DFT results

DFT (r2SCAN) gives PbTaF7 (space group P2_1/m) an average vibrational frequency of the lead atoms of 67 cm⁻¹, an average vibrational frequency of the tantalum atoms of 196 cm⁻¹ and an average vibrational frequency of the fluorine atoms of 310 cm⁻¹.
DFT (r2SCAN) predicts that Y3Ag2Al7 (space group R-3m) has an average vibrational frequency of the yttrium atoms of 138 cm⁻¹, an average vibrational frequency of the silver atoms of 107 cm⁻¹ and an average vibrational frequency of the aluminum atoms of 251 cm⁻¹.
DFT (r2SCAN) gives Yb2Sn (space group P6_3/mmc) an average vibrational frequency of the ytterbium atoms of 74 cm⁻¹ and an average vibrational frequency of the tin atoms of 102 cm⁻¹.
r2SCAN+rVV10 gives BaY2S4 (space group Pnma) an average vibrational frequency of the barium atoms of 93 cm⁻¹, an average vibrational frequency of the yttrium atoms of 148 cm⁻¹ and an average vibrational frequency of the sulfur atoms of 222 cm⁻¹.